First-principles data

crystal & space group & case & theory & remark & result \\
\hline
Ag1 C2 In1 O6 & R$\bar{3}$ & - & r²SCAN+rVV10 & - & incompressibility 88 GPa \\
C6H11Cl13N2Zn6 & C2 & - & r²SCAN+rVV10 & - & E$_{hull}$ 89 meV/atom; cohesion energy 3.65 eV/atom; D$_{calc}$ 2.53 g/cc \\
Nb$_{2}$O$_{5}$-GeO$_{2}$ glass (molar ratio 57.5:42.5) & - & - & r²SCAN+rVV10 & a learned potential made the glass & average Z*(Ge) 3.88 e; average Z*(Nb) 6.03 e; average Z*(O) -2.30 e \\
As2 Ba4 P1 & I$\bar{4}$2d & - & r²SCAN+rVV10 & - & total magnetic moment per atom 0.08 μB per atom \\
S5 Te1 Zr3 & P3m1 & at 6 GPa & GFN1-xTB (tight binding) & doubtful: it relaxed to a cell whose proportions differ from the given one's by over 8% & frequency of the lowest Γ-point optical mode (negative values denote imaginary frequencies) 38.44 cm^-1 \\
HP-vanadyl pyrophosphate & - & at 600 K & r²SCAN+U & - & median mean free path Λ of thermal energy carriers 22 nm; median speed of heat-carrying phonons 3.7 km s⁻¹; median relaxation time τ of the heat carriers 4.5 ps \\
Cu1 O4 Pd3 & Pmna & start: r²SCAN+U & G₀W₀@r²SCAN+U & - & conduction-band-edge exchange splitting Δ$_{ex}$ (G₀W₀/r²SCAN+U) 0.00 eV; VBM spin splitting from G0W0 with an r2SCAN+U starting point 0.00 eV \\
MgCu6Zn5 & Cmmm & - & DFT (r2SCAN) & - & volume per atom 12.8 A^3/atom \\